[DFT (PBE)] SrSnP (space group P-6m2): volume of the unit cell (Z = 1) = 85.46 Å³, volume per atom = 28.49 Å³
[r²SCANh] ordered CaSiSb1.5P0.5 (space group C2): unit cell volume = 453.6 Å³, number of atoms in the cell = 16, volume per atom = 28.35 Å³
[r²SCAN+U] BaSrTiF6 (space group P21/c): cell volume (36 atoms) = 557.6 Å³
[revPBE] wolfram (space group Im-3m): unit cell volume (2 atoms) = 32.51 Å³
[r2SCAN meta-GGA] Ti2Al (space group P63/mmc): cell volume = 98.70 Å³, number of formula units Z = 2
[r²SCAN+rVV10] Nb3TeI3Cl4 (space group P3m1): unit cell volume = 311.1 Å³, number of atoms in the cell = 11
[r2SCAN meta-GGA] MoCoRu2 (space group P4/mmm): conventional cell volume (Z = 1) = 53.04 Å³
[CHGNet 0.3.0 (machine-learned potential)] Ga2AlP3 (space group I-4m2): unit cell volume (Z = 2) = 250.6 Å³